[DFT (r2SCAN)] β-silicon nitride, P substitutional on Si adjacent to the Si vacancy (remark: P_Si–v_Si(-5) may not be converged; P_Si–v_Si can rearrange into a lower defect): metastable (-4/-5) charge transition level above the VBM = 4.45 eV
[r²SCAN shifted to the HSE06 gap] Cl1 Cs1 O3 U1 (P21/m): refractive index at 589 nm at 29° to the c axis = 1.81, refractive index at 589 nm in a direction 13° from the a axis = 1.84, refractive index for 589 nm light polarised parallel to the b-axis = 1.90
[DFT (r2SCAN)] Be1 Hg2 S5 Se1 Zn3 (Cm): V/N = 21.1 A^3/atom
[r²SCAN+D4] (0001)-oriented 1T-platinum disulfide surface: E_vac − E_VBM = 5.91 eV